Simulation summary

Ca2PF [Pmmn] by r2SCAN -> cell volume V (8 atoms) 169.6 Å³
CaCdF4 [Pmmn] by PBE -> cell volume (12 atoms) 165.7 Å³
NaNiS2 [R3m] by r2SCAN -> cell volume (hexagonal axes) 203.3 Å³, number of atoms in the cell 12
CaYPd2 [Fm-3m] by PBE -> unit cell volume (Z = 4) 347.8 Å³
ICl [Aem2] by r²SCAN+rVV10 -> cell volume V (Z = 4) 268.2 Å³
Hg2SeTe [Pmn2_1] by PBEsol -> conventional cell volume 253.6 Å³, number of formula units Z 2
Ra5CrN5 [C2/m] by r²SCAN+rVV10 -> cell volume V (Z = 4) 1154 Å³
MoNi3 [R-3m] by MACE-MPA-0 (machine-learned potential) -> unit cell volume (hexagonal axes, 12 atoms) 146.5 Å³